DFT results

Compound, Symmetry, System, Method, Remark, Phonon-limited resistivity at 300 K [μΩ cm]
Zr2Cu2GeSiSb2, P-4m2, -, r2SCAN, -, 27.7
ZrHf3N4, Cmmm, -, r2SCAN, -, 18.6
InZrSc, I4mm, -, r2SCAN, -, 33.2
TaLaC2, R-3m, -, PBEsol, -, 41.3
AlCuPtTi, F-43m, on the lattice of TiNiCuAl, PBEsol, doubtful, 132.4
Zr2HfC3, P-3m1, -, PBEsol + spin-orbit coupling, -, 15.0
Zr2TaIn, P4/mmm, -, PBEsol, -, 49.6
Ru2TaV3, P4/mmm, -, r2SCAN, -, 64.5
NbTi3C2N2, I4/mmm, -, PBEsol, -, 19.9
In2Ni3S2, R-3m, -, r2SCAN, -, 25.0
Ta3VCN3, P3m1, -, PBEsol, -, 26.5
AlNiAgHf, P63mc, on the lattice of HfPdNiAl, PBEsol, -, 33.0
Sr3ZnIn, Cmcm, -, r2SCAN, -, 71.0
WN, Pm-3m, -, r2SCAN, -, 19.0
Nb15Ru, Pm-3m, -, r2SCAN, -, 22.0
Al2AuTi3, P4/mmm, -, PBEsol, -, 27.0